DFT results

crystal	space group	case	theory	wavenumber below which vibrational modes carry 50% of the heat current [cm⁻¹]	wavenumber below which vibrational modes carry 90% of the heat current [cm⁻¹]
monoclinic calcium manganese oxide Ca5MnO6	C2/m	T = 300 K	r2SCAN+U	100	319
CaMg2N2	P-3m1	at 600 K	DFT-r2SCAN	139	376